hexagonal GaNi₃TbB (P6/mmm, no. 191) was studied in revTPSS, where its conventional cell volume (12 atoms) equals 151.9 Å³. Within r²SCAN, orthorhombic ZnHgCdTe₃ (Imm2, no. 44) is found to have a conventional cell volume (Z = 2) of 396.1 Å³.